Calculated properties

AuAgF6 (P3) by r2SCAN meta-GGA -> formation energy -1.1 eV atom⁻¹
Li2Zr2Pt2GaAl (P-4m2) by r2SCAN meta-GGA -> average Bader charge of Li 0.83 e, average Bader charge of Zr 1.56 e, average Bader charge of Pt -2.91 e, average Bader charge of Ga -0.22 e, average Bader charge of Al 1.26 e
AsSeI (P21/c) by r2SCAN+rVV10 -> stiffness matrix element C44 17.6 GPa, stiffness matrix element C55 7.4 GPa, stiffness matrix element C66 5.5 GPa, stiffness matrix element C15 2.8 GPa, stiffness matrix element C25 -0.8 GPa, stiffness matrix element C35 5.5 GPa
C17H16N2O4S (P-1) by r2SCAN+rVV10 -> electric field gradient Vzz at S 16.5 ×10²¹ V/m², ηQ(S) 0.54, magnitude of e²qQ/h at the S site 27.7 MHz, max. NQR freq. (S) 14.5 MHz
Ta28.57O71.43 glass, holes trapped by the film itself, mean over sites by HSE06 hybrid DFT (remark: this method failed its lab check; a learned potential made the glass) -> double donor level (2+/1+) above Ev 1.88 eV, double donor level (2+/1+) below Ec 3.01 eV, donor level (1+/0) above Ev 1.01 eV, donor level (1+/0) below Ec 3.87 eV, transition level (2+/0) above Ev 1.45 eV, transition level (2+/0) below Ec 3.44 eV
Y4AlTe3 (P2/c) by DFT (PBEsol) -> mass density 5.70 g/cm³, energy above the convex hull of competing phases 48 meV per atom, Fermi-level density of states 0.35 per eV per atom
Ba2AlTe4 (P21/m), neutral barium vacancy (V(Ba)) (8-fold site), 28-atom cell, from the pure elements by MACE-MPA-0 (machine-learned potential) (remark: doubtful: the cells may differ in a second way, such as a distortion that only some of them made, so their differences needn't come from the stated change) -> energy of formation 4.4 eV
BaBi2As2 (R-3m) by r2SCAN+rVV10 -> electric field gradient Vzz at Ba 1.15 ×10²¹ V/m², ηQ(Ba) 0.00, magnitude of e²qQ/h at the Ba site 6.57 MHz, max. NQR freq. (Ba) 3.28 MHz, electric field gradient Vzz at Bi -46.9 ×10²¹ V/m², ηQ(Bi) 0.00
RhSbAs (P21/c) by r2SCAN meta-GGA -> density-of-states mass of conduction electrons 1.3 m_e, 300 K effective density of conduction-band states NC 3.8e+19 cm⁻³, energy separation between the two lowest conduction bands 0.00 eV, hole effective mass mp* 0.41 m_e, m*_DOS,h 1.1 m_e, hole effective density of states (Nv) at 300 K 2.8e+19 cm⁻³
Cu2HgSiSe2S2 (Fmm2), F on S's site, in the growth that favours it most by r2SCAN with HSE06 band edges -> formation energy (EF = Eg/2) 0.93 eV
HgCl2 (Pnma) by HSE06 hybrid DFT -> formation energy -0.7 eV atom⁻¹ [measured: formation enthalpy -55 kcal/mol, or -0.795 eV/atom (HgCl2 type, 298 K)]
MgAg3Al2 (P4/mmm) by r2SCAN meta-GGA -> perceptual lightness L* 87, CIE a* 2, b* coordinate in CIELAB colour space -3, C* (CIELAB color) 4
CoIrAs6 (C2/m) by r2SCAN meta-GGA -> V/N 18 Å3/atom
Cr4RuIr (F-43m), 99Ru Mössbauer parameters by r2SCAN meta-GGA -> chemical isomer shift of Ru relative to ruthenium metal -0.14 mm/s, Ru Mössbauer quadrupole coupling constant e²qQ 0.00 mm/s
In2Se3 (Cmc21), carriers: both by HSE06 with spin-orbit coupling where it matters, over all directions -> electron effective mass 0.26 m_e [measured: In2Se3 (phase not stated): electron mass 0.24 m_e]
KBaUO4 (I4mm) by r2SCAN+U shifted to the HSE06 gap -> refractive index extrapolated to infinite wavelength 1.88, optical permittivity ε_opt 3.55, real part of the complex refractive index at 589 nm 1.92, birefringence Δn at long wavelengths 0.080, birefringence value (Δn) at λ = 589 nm 0.083, Abbe number 36
KZn4Sb3O12 (R3), electrons by r2SCAN with spin–orbit coupling -> Seebeck coefficient α for a doping density of 1e+18/cm³ at 300 K -334 μV K⁻¹, Seebeck coefficient α for a doping density of 1e+19/cm³ at 300 K -152 μV K⁻¹, Seebeck coefficient α for a doping density of 1e+20/cm³ at 300 K -42 μV K⁻¹
K2NaOBr (P4/mmm) by DD-RSH-CAM -> theoretical smallest valence-to-conduction band gap at the same k-point 4.255 eV
Mn2TeSe3 (Pm) by r2SCAN+rVV10 -> per-atom electron population of the occupied Mn(3d) states 5.4, occupied Mn 3d band centre relative to EF -3.53 eV, per-atom electron population of the occupied Te(5s) states 1.9, occupied Te 5s band centre relative to EF -11.41 eV, per-atom electron population of the occupied Te(5p) states 4.2, occupied Te 5p band centre relative to EF -2.99 eV
anti-PbCl2-type Rb2Te by r2SCAN+rVV10 -> Rb-projected mean phonon frequency 66 cm-1, Te-projected mean phonon frequency 67 cm-1
VRuCu2 (P4/mmm) by r2SCAN meta-GGA -> minimum optical phonon frequency ω_min at the Γ point (imaginary modes negative) 164.0 cm-1
wurtsalt ZnZrN2 (P3m1), (11-20)-oriented surface by the study of adsorption in HSE06+D4 (starting from r2SCAN's structures) -> H adsorption energy (HSE06+D4) -0.13 eV
Y3PdLiAg (I4/mmm) by DFT (PBEsol) -> density of electronic states g(E) within roughly 0.4 eV on either side of the Fermi level 0.835 states/eV per atom, modulus of rigidity (Hill average) 29.68 GPa, modulus of elasticity (Hill average) 77.31 GPa, ω_max(Γ) of the simulation cell 330.1 cm-1, mixing energy relative to Y3PdAg2 and Y3PdLi2 in the P4/mmm structure -20.99 meV per atom, Poisson's ratio (Voigt–Reuss–Hill average) 0.302
Sr2FeIr4Ge3 (P-4m2), -1.5% uniaxial strain along [110] by r2SCAN meta-GGA -> magnetic moment 0.4 Bohr magnetons per atom